KLuHgF6 (space group P-6)
functional: PBEsol, harmonic, at constant volume
constant-volume heat capacity at 298 K (PBEsol, harmonic approximation): 201.6 J/(mol K)

TbCo2Si2 (space group I4/mmm)
functional: PBEsol, harmonic, at constant volume
constant-volume heat capacity at 298 K (PBEsol, harmonic approximation): 108.0 J/(mol K)

tungsten digermanide (WGe2) (space group Pnma), element: Ge
functional: PBEsol, harmonic, at constant volume
constant-volume heat capacity at 298 K (PBEsol, harmonic approximation): 69.6 J/(mol K)

HfPdAu2 (space group Pmn21), element: Au
functional: PBEsol, harmonic, at constant volume
constant-volume heat capacity at 298 K (PBEsol, harmonic approximation): 97.2 J/(mol K)

La2Rh3Zn (space group R-3m)
functional: PBEsol, harmonic, at constant volume
constant-volume heat capacity at 298 K (PBEsol, harmonic approximation): 144.6 J/(mol K)

lutetium oxyfluoride (LuOF) (space group R-3m)
functional: PBEsol, harmonic, at constant volume
constant-volume heat capacity at 298 K (PBEsol, harmonic approximation): 62.1 J/(mol K)

PdGeS (space group P213)
functional: PBEsol, harmonic, at constant volume
constant-volume heat capacity at 298 K (PBEsol, harmonic approximation): 67.8 J/(mol K)

Cs2ZnO2 (space group Ibam)
functional: PBEsol, harmonic, at constant volume
constant-volume heat capacity at 298 K (PBEsol, harmonic approximation): 114.0 J/(mol K)

SrZrN2 (space group R-3m)
functional: PBEsol, harmonic, at constant volume
constant-volume heat capacity at 298 K (PBEsol, harmonic approximation): 82.8 J/(mol K)

GdCo3B2 (space group P6/mmm)
functional: PBEsol, harmonic, at constant volume
constant-volume heat capacity at 298 K (PBEsol, harmonic approximation): 123.6 J/(mol K)

SnIr2Se2S (space group Pm), element: Sn
functional: PBEsol, harmonic, at constant volume
constant-volume heat capacity at 298 K (PBEsol, harmonic approximation): 138.6 J/(mol K)

BaAg2S2 (space group P-3m1), element: Ba
functional: PBEsol, harmonic, at constant volume
constant-volume heat capacity at 298 K (PBEsol, harmonic approximation): 119.5 J/(mol K)